Crystal & Space group & Theory & Result \\
\hline
antifluorite rubidium monoxide & Fm-3m & r2SCAN & volume of the conventional unit cell (Z = 4) 307.2 Å³ \\
Mg5Ta2Zr2 & Immm & SG4 & volume of the conventional unit cell (Z = 2) 377.2 Å³ \\
AlBaGaO4 & P63 & SOGGA11 & volume of the conventional unit cell 229.7 Å³; number of formula units Z 2; volume per atom 16.41 Å³ \\
GeS3Se3Sn2 & P31m & PET-MAD-S 1.6+D3(BJ) (machine-learned potential) & volume of the conventional unit cell (9 atoms) 211.1 Å³ \\
AlCo5PtW & Amm2 & PBEsol & volume of the conventional unit cell 187.6 Å³; number of formula units Z 2; volume per atom 11.73 Å³ \\
PtSe2 (platinum diselenide) & R-3m & optB88-vdW & volume of the conventional unit cell (hexagonal axes, 9 atoms) 211.6 Å³ \\
Ge3MoSe6 & P-1 & r²SCAN+rVV10 & volume of the conventional unit cell (Z = 8) 2001 Å³ \\
Ag2GeHgS2Se2 & P1 & r2SCAN & volume of the conventional unit cell 394.1 Å³; number of atoms in the cell 16; volume per atom 24.63 Å³ \\